HfTa2 (P-62m) by LDA (remark: doubtful: it includes the strain energy of another functional's geometry) => heat of formation 0.32 eV/atom
hexagonal Mo2BGa (P6_3/mmc, hexagonal) by r²SCAN => volume per atom 13.5 Å³ per atom
tetragonal La2Pt4Ga3As (P-4m2, tetragonal) by r²SCAN => imaginary part of the interband dielectric function at 3 eV 7.6, imaginary part of the interband dielectric function at 5 eV 8.4
tetragonal BaSrTi2O6(110) [perovskite (100)] on a cubic Ge(100) substrate by r2SCAN+rVV10 => interface separation energy 1.07 J m-2, shortest nearest-neighbor distance across the interface 1.98 angstrom, interfacial dipole -0.36 eV
cubic Fe2CuGe (F-43m, cubic) by r²SCAN => crystal density 8.38 g/cm3, energy above the convex hull of competing phases 124 meV per atom, cohesive energy 4.20 eV/atom, DOS at the Fermi level 0.50 per eV per atom
monoclinic Al2TiO5 (C2/c, monoclinic), no spin by r²SCAN => calculated minimum direct energy gap 2.71 eV
orthorhombic TbNiGa2 (Cmcm, orthorhombic) by r²SCAN => principal EFG component V_zz at the Ni site 3.35 ×10²¹ V/m², EFG asymmetry parameter η at the Ni site 0.63, magnitude of e²qQ/h at the Ni site 13.1 MHz, highest nuclear quadrupole resonance frequency of nickel 6.97 MHz, principal EFG component V_zz at the Ga site 6.63 ×10²¹ V/m², EFG asymmetry parameter η at the Ga site 0.09
tetragonal MgTiGa2 (P4/mmm, tetragonal) by HSE => volume per atom 16.2 Å³ per atom